Simulation summary

According to DFT-r2SCAN, Ca4Ni4Si3 (Cmcm) has an optical absorption per unit volume of a small spherical particle in water between 400 and 700 nm of 26 μm²/μm³ and an optical absorption per unit volume of a small spherical particle in water between 700 and 1350 nm of 5.9 μm²/μm³. According to DFT-r2SCAN, LaRhSi2 (P2_1/m) has an optical absorption per unit volume of a small spherical particle in water between 400 and 700 nm of 15 μm²/μm³ and an optical absorption per unit volume of a small spherical particle in water between 700 and 1350 nm of 6.1 μm²/μm³. According to DFT-r2SCAN, Ta4GaC2P (P-6m2) has an optical absorption per unit volume of a small spherical particle in water between 400 and 700 nm of 12 μm²/μm³ and an optical absorption per unit volume of a small spherical particle in water between 700 and 1350 nm of 5.9 μm²/μm³. At the DFT-r2SCAN level, Rh5Sb (Cmmm) shows an optical absorption per unit volume of a small spherical particle in water between 400 and 700 nm of 10 μm²/μm³ and an optical absorption per unit volume of a small spherical particle in water between 700 and 1350 nm of 2.6 μm²/μm³. According to DFT-r2SCAN, Hf3CTe (Cmcm) has an optical absorption per unit volume of a small spherical particle in water between 400 and 700 nm of 17 μm²/μm³ and an optical absorption per unit volume of a small spherical particle in water between 700 and 1350 nm of 5.4 μm²/μm³. According to DFT-r2SCAN, YNi2Ge3 (I4/mmm) has an optical absorption per unit volume of a small spherical particle in water between 400 and 700 nm of 16 μm²/μm³ and an optical absorption per unit volume of a small spherical particle in water between 700 and 1350 nm of 6.8 μm²/μm³. At the DFT-r2SCAN level, TiCr2Ni9 (P4/mmm) shows an optical absorption per unit volume of a small spherical particle in water between 400 and 700 nm of 8.7 μm²/μm³ and an optical absorption per unit volume of a small spherical particle in water between 700 and 1350 nm of 3.3 μm²/μm³. At the DFT-r2SCAN level, SrCaPtZn (Amm2) shows an optical absorption per unit volume of a small spherical particle in water between 400 and 700 nm of 28 μm²/μm³ and an optical absorption per unit volume of a small spherical particle in water between 700 and 1350 nm of 8.7 μm²/μm³. According to DFT-r2SCAN, Mg4Rh2In3 (C2/m) has an optical absorption per unit volume of a small spherical particle in water between 400 and 700 nm of 18 μm²/μm³ and an optical absorption per unit volume of a small spherical particle in water between 700 and 1350 nm of 6.1 μm²/μm³. According to DFT-r2SCAN, La3RuC4 (C2/m) has an optical absorption per unit volume of a small spherical particle in water between 400 and 700 nm of 21 μm²/μm³ and an optical absorption per unit volume of a small spherical particle in water between 700 and 1350 nm of 6.2 μm²/μm³. At the r2SCAN+rVV10 level, K3In2Bi2 (Immm) shows an optical absorption per unit volume of a small spherical particle in water between 400 and 700 nm of 9.6 μm²/μm³ and an optical absorption per unit volume of a small spherical particle in water between 700 and 1350 nm of 3.8 μm²/μm³. At the DFT-r2SCAN level, Nb2RhIr9 (P4/mmm) shows an optical absorption per unit volume of a small spherical particle in water between 400 and 700 nm of 7.7 μm²/μm³ and an optical absorption per unit volume of a small spherical particle in water between 700 and 1350 nm of 3.1 μm²/μm³. According to DFT-r2SCAN, Sc4Ru2PtIn (R-3m) has an optical absorption per unit volume of a small spherical particle in water between 400 and 700 nm of 17 μm²/μm³ and an optical absorption per unit volume of a small spherical particle in water between 700 and 1350 nm of 6.1 μm²/μm³. At the DFT-r2SCAN level, ordered Mg0.5Zn0.5Cu (Fm-3m) shows an optical absorption per unit volume of a small spherical particle in water between 400 and 700 nm of 21 μm²/μm³ and an optical absorption per unit volume of a small spherical particle in water between 700 and 1350 nm of 0.75 μm²/μm³. At the DFT-r2SCAN level, CaLa2Ni4Al2 (C2/m) shows an optical absorption per unit volume of a small spherical particle in water between 400 and 700 nm of 18 μm²/μm³ and an optical absorption per unit volume of a small spherical particle in water between 700 and 1350 nm of 5.6 μm²/μm³. According to DFT-r2SCAN, ZrNiSi (Pnma) has an optical absorption per unit volume of a small spherical particle in water between 400 and 700 nm of 13 μm²/μm³ and an optical absorption per unit volume of a small spherical particle in water between 700 and 1350 nm of 4.2 μm²/μm³. According to DFT-r2SCAN, Ta2PtAl (P4mm) has an optical absorption per unit volume of a small spherical particle in water between 400 and 700 nm of 13 μm²/μm³ and an optical absorption per unit volume of a small spherical particle in water between 700 and 1350 nm of 4.2 μm²/μm³. According to DFT-r2SCAN, CrB-type VB has an optical absorption per unit volume of a small spherical particle in water between 400 and 700 nm of 13 μm²/μm³ and an optical absorption per unit volume of a small spherical particle in water between 700 and 1350 nm of 4.5 μm²/μm³. According to DFT-r2SCAN, Sr2Pd6Si (R-3m) has an optical absorption per unit volume of a small spherical particle in water between 400 and 700 nm of 17 μm²/μm³ and an optical absorption per unit volume of a small spherical particle in water between 700 and 1350 nm of 6.0 μm²/μm³. According to DFT-r2SCAN, RhPt2Ga8 (C2/m) has an optical absorption per unit volume of a small spherical particle in water between 400 and 700 nm of 14 μm²/μm³ and an optical absorption per unit volume of a small spherical particle in water between 700 and 1350 nm of 4.6 μm²/μm³. According to DFT-r2SCAN, AlTi7N8 (Fm-3m) has an optical absorption per unit volume of a small spherical particle in water between 400 and 700 nm of 42 μm²/μm³ and an optical absorption per unit volume of a small spherical particle in water between 700 and 1350 nm of 3.0 μm²/μm³. According to DFT-r2SCAN, TmCuPb (P6_3mc) has an optical absorption per unit volume of a small spherical particle in water between 400 and 700 nm of 12 μm²/μm³ and an optical absorption per unit volume of a small spherical particle in water between 700 and 1350 nm of 2.6 μm²/μm³. At the DFT-r2SCAN level, Ta3VFe2 (P4/mmm) shows an optical absorption per unit volume of a small spherical particle in water between 400 and 700 nm of 11 μm²/μm³ and an optical absorption per unit volume of a small spherical particle in water between 700 and 1350 nm of 3.8 μm²/μm³. According to DFT-r2SCAN, La2Pd3GeSi4 (P-4m2) has an optical absorption per unit volume of a small spherical particle in water between 400 and 700 nm of 16 μm²/μm³ and an optical absorption per unit volume of a small spherical particle in water between 700 and 1350 nm of 5.7 μm²/μm³.